DFT (PBEsol) predicts that Mn2FeMoO6 (space group R3) (remark: doubtful: the run may have ended in a false, metastable or unconverged electronic or spin state) has a unit cell volume (hexagonal axes) of 300.8 Å³ and a number of formula units Z of 3.
DFT (PBEsol) gives Ni2CuAl3 (space group P4/mmm) a conventional cell volume of 72.45 Å³ and a number of formula units Z of 1.
r2SCAN meta-GGA gives Na2CuRhO4 (space group P2/m, No. 10) a conventional cell volume (Z = 1) of 83.36 Å³ and a volume per atom of 10.42 Å³.
r²SCAN+rVV10 gives Cs3Np3SnS8 (space group R-3m, No. 166) a cell volume V (hexagonal axes, 45 atoms) of 1404 Å³.
HSE06 hybrid DFT gives Lu3ScSi4O14 (space group P2) a cell volume of 271.0 Å³ and a number of atoms in the cell of 22.
r2SCAN meta-GGA gives BiHfSnO6 (space group P4_2nm, No. 102) a conventional cell volume (18 atoms) of 239.4 Å³.
r2SCAN meta-GGA gives ZrZnAlIn (space group Pmmm, No. 47) a conventional cell volume (4 atoms) of 73.37 Å³ and a volume per atom of 18.34 Å³.
PBE+D3(BJ) gives Mo2SSe2Te (space group P2_1/m, No. 11) a unit cell volume of 247.4 Å³, a number of formula units Z of 2 and a volume per atom of 20.62 Å³.